DFT results

According to r2SCAN meta-GGA, SrLa3LuSi3O13 in P21 has a magnetic moment of 0.00 μB per atom.
At the r2SCAN meta-GGA level, anticotunnite Li2O (at 300 K) shows a frequency below which heat is carried (50%) of 129 cm-1 and a frequency below which heat is carried (90%) of 404 cm-1.
Experiment gives AlO(OH) (Pnma) a formation enthalpy of -1998.9 kJ/mol for Al2O3(H2O), or -2.5897 eV/atom (diaspore, 298 K). According to r2SCAN+rVV10, diaspore (AlO(OH)) has a formation energy of -2.55 eV per atom.
According to r2SCAN+U+rVV10, CoMn5O12 in C2/m (at 600 K) has a frequency below which heat is carried in 100 nm grains (50%) of 175 cm-1 and a frequency below which heat is carried in 100 nm grains (90%) of 347 cm-1.
According to r2SCAN meta-GGA, monoclinic CrPaSe4 in C2/c has a band centre from the valence band top (filled shells, Se 4p) of -2.76 eV.
At the r2SCAN meta-GGA level, cubic Zn4P6N12Se in I-43m shows an elastic constant (C11) of 254 GPa, an elastic constant (C12) of 122 GPa and an elastic constant (C44) of 102 GPa.
According to r2SCAN+rVV10, the face-centered cubic Rh(111)/InSe(0001) (P6_3/mmc) interface has a shortest distance across of 2.42 Å and an interface dipole of 0.58 eV.
At the GFN1-xTB (tight binding) level, rhombohedral In5NP4 in R3m shows an elastic constant C44 of 19.95 GPa, a Poisson's ratio (Hill average) of 0.337, a Vickers hardness (empirical estimate) of 3.631 GPa, a longitudinal speed of sound in a polycrystal of 4.533 km/s, a transverse speed of sound in a polycrystal of 2.246 km/s and an elastic Debye temperature of 257.4 K.
According to r2SCAN+D3(BJ), orthorhombic C4H10NO5Re in Pca2_1 (at 1 GPa) (remark: doubtful) has a hole mass (harmonic mean over directions) of 7.384 m_e.
According to r2SCAN+U, orthorhombic Tl2ZnFeF6 in Immm has an electrons per atom (filled shells, Fe 3d) of 6.1, a band centre from the valence band top (filled shells, Fe 3d) of -3.33 eV, an electrons per atom (filled shells, F 2p) of 5.7 and a band centre from the valence band top (filled shells, F 2p) of -4.78 eV.
At the r2SCAN+U level, monoclinic TiVO4 in C2/m shows a rms displacement along one axis at 0 K (Ti) of 0.039 Å, a rms displacement along one axis at 0 K (V) of 0.037 Å and a rms displacement along one axis at 0 K (O) of 0.057 Å.
According to HSE06 hybrid DFT, monoclinic Sc4Ga4Ti7GeNb4Sb4O48 in Cm has a calculated band gap of 3.97 eV.
According to HSE06 hybrid DFT, Ba2FeV2O9 in P21/m has a calculated band gap of 1.80 eV.
According to r2SCAN meta-GGA, a neutral vacant rhodium site (Va(Rh)) in tetragonal Sc2Rh5SiB2 in P4/mbm (site 2c at 0 0.5 0.5, Rh-rich) has a formation energy of 2.46 eV.
At the r2SCAN meta-GGA level, Ni4CuAl5 in P4/mmm (remark: metallic, and in good metals electrons carry most of the heat) shows an electronic thermal conductivity by Wiedemann Franz at 300 K of 110 W/(m K), a bulk over shear modulus of 2.08, a longitudinal sound speed of 6.78 km/s, a transverse sound speed of 3.67 km/s, a mean sound speed of 4.10 km/s, a Debye temperature of 533 K and a minimum lattice thermal conductivity of 1.5 W/(m K).
At the HSE06 hybrid DFT level, the (010) surface of Ba2InAlSe5 in Cmc21 (ending in Se over Se and Al, from the bulk band edges) shows a surface ionization energy of 6.34 eV.
At the r2SCAN meta-GGA level, monoclinic SrCa5S6 in C2/m shows a calculated smallest direct gap of 3.399 eV.
At the r2SCAN meta-GGA level, monoclinic Sr2LaNbO6 in P2_1/c shows an electron Frohlich coupling of 3.06, an electron polaron binding of 215 meV, an electron polaron mass of 1.9 m_e and a mean longitudinal polar phonon of 67 meV.
At the r2SCAN meta-GGA level, B-type Ho2O3 shows a nearest neighbours (Ho–O) of 2.17 Å.
According to r2SCAN meta-GGA, rhombohedral V3W5 in R-3m has a magnetic moment of 0.00 μB per atom.
At the optB88-vdW level, orthorhombic Mn2FeB2 in Cmmm shows a magnetic moment of 1.10 μB per atom.
According to DFT (PBEsol), tetragonal Sc2Ir3PdSi4 in P-4m2 has a lowest optical phonon at the zone centre (negative if imaginary) of 56.33 cm⁻¹.
At the r2SCAN+rVV10 level, tetragonal Fr2NbOCl5 in I4mm shows a nearest neighbours (Nb–O) of 1.72 Å, a nearest neighbours (Nb–Cl) of 2.42 Å and a nearest neighbours (Fr–Cl) of 3.55 Å.
At the HSE06+SOC level, CB electrons in orthorhombic Na2ZnS2 in Ibam shows a Seebeck coefficient at 900 K (doping 1e+18 per cm³) of -468 μV/K, a Seebeck coefficient at 900 K (doping 1e+19 per cm³) of -274 μV/K and a Seebeck coefficient at 900 K (doping 1e+20 per cm³) of -108 μV/K.